Task: estimate the PBEsol result for the (001) surface of NbCoB2 (space group Pnma) (no spin).
Answer: surface energy 3.2 J/m2

Task: estimate the r2SCAN result for clinopyroxene MgCaGe2O6(0 0 1) surface (O termination above O, O and Ge).
Answer: surface energy 1.1 J/m2

Q: What does r2SCAN+rVV10 give for Zn4MgTe5(1 0 1) surface (space group I-4m2)?
A: The surface energy is 0.5 J/m2.

Task: estimate the r2SCAN result for α-lead dioxide(0 0 1) surface (space group Pbcn) (O termination above Pb).
Answer: surface energy 1.1 J/m2

Task: estimate the r2SCAN result for Al9Ni2Sr(30-31) surface (space group P6/mmm) (non-spin-polarized).
Answer: surface energy 1.1 J/m2

Task: estimate the r2SCAN result for the (001) surface of RbSbTeO6 (space group Imma).
Answer: surface energy 1.2 J/m2

Task: estimate the MACE-MPA-0 (machine-learned potential) result for SnPt5(1 0 0) surface (space group C2/m) (8.3 Å slab).
Answer: surface energy 1.6 J/m2

Q: What does r2SCAN give for Ga4Mg7Ba2K2F24(1 0 0) surface (space group Fd-3m)?
A: The surface energy is 0.5 J/m2.

Task: estimate the r2SCAN result for InCdAg4(1 1 1) surface (space group F-43m) (remark: perhaps lowered by a distortion).
Answer: surface energy 0.7 J/m2

Q: What does r2SCAN+rVV10 give for Sc2CuKSe4(1 3 0) surface (space group Cmcm)?
A: The surface energy is 0.5 J/m2.

Task: estimate the r2SCAN result for the (100) surface of Ba2ScOsO6 (space group Fm-3m) (remark: may be polar).
Answer: surface energy 1.3 J/m2

Task: estimate the r2SCAN result for NbZr(0 0 1) surface (space group P4/nmm).
Answer: surface energy 1.3 J/m2

Q: What does HSE06 give for Ga2SiSe(1 1 0) surface (space group I-42d) (8.0 Å slab)?
A: The surface energy is 0.7 J/m2.

Q: What does r2SCAN+rVV10 give for As16S17(1 0 3) surface (space group P1)?
A: The surface energy is 0.2 J/m2.

Task: estimate the r2SCAN result for Cs3SiF7(1 0 0) surface (space group P4/mbm).
Answer: surface energy 0.2 J/m2

Task: estimate the r2SCAN result for AgNiCa3(1 0 0) surface (space group P21/m) (Ag termination above Ca).
Answer: surface energy 0.6 J/m2

Q: What does PBEsol give for the (010) surface of Hf5Zr2N2 (space group C2/m) (4.4 Å film)?
A: The surface energy is 1.7 J/m2.

Task: estimate the r2SCAN result for η2-AlCu(2 0 -1) surface.
Answer: surface energy 1.5 J/m2

Task: estimate the r2SCAN result for the (001) surface of Sc2Cd3In3 (space group Pmmm).
Answer: surface energy 1.1 J/m2

Q: What does HSEsol give for Al2CuAu6(0 1 0) surface (space group Fmmm) (11.2 Å slab) (remark: doubtful: it includes the strain energy of another functional's geometry)?
A: The surface energy is 0.9 J/m2.

Q: What does r2SCAN+rVV10 give for Ir2CaB2(1 1 0) surface (space group Fddd)?
A: The surface energy is 2.0 J/m2.

Q: What does r2SCAN+rVV10 give for wurtzite cadmium sulfide(11-20) surface (space group P63mc) (CdS termination above CdS)?
A: The surface energy is 0.5 J/m2.

Q: What does r2SCAN give for IrFe3(1 1 0) surface (space group Fm-3m) (IrFe3 termination above IrFe3)?
A: The surface energy is 2.5 J/m2.

Task: estimate the r2SCAN result for the (101) surface of Ba5O4 (space group I4/m).
Answer: surface energy 0.3 J/m2

Task: estimate the r2SCAN+rVV10 result for TlNaS3(1 1 0) surface (space group Cm).
Answer: surface energy 0.3 J/m2

Q: What does r2SCAN give for Zn7Ag6(10-14) surface (space group R-3m)?
A: The surface energy is 1.1 J/m2.

Task: estimate the r2SCAN result for Heusler AlAu2Sc(1 1 0) surface.
Answer: surface energy 1.2 J/m2

Q: What does r2SCAN give for Sr2H3I(10-10) surface (space group P-3m1) (a half layer of HI termination above SrH)?
A: The surface energy is 0.5 J/m2.

Task: estimate the r2SCAN+rVV10 result for AlCrSb2(0 0 1) surface (space group Imm2).
Answer: surface energy 0.9 J/m2

Q: What does HISS give for the (001) surface of WRu12 (space group Im-3) (7.1 Å film) (remark: doubtful: it includes the strain energy of another functional's geometry)?
A: The surface energy is 3.2 J/m2.

Task: estimate the r2SCAN result for BiEu2S4(0 0 1) surface (space group Pnma) (S termination above S and Eu).
Answer: surface energy 0.5 J/m2

Task: estimate the r2SCAN result for α-manganese arsenide(10-12) surface (space group P63/mmc).
Answer: surface energy 0.8 J/m2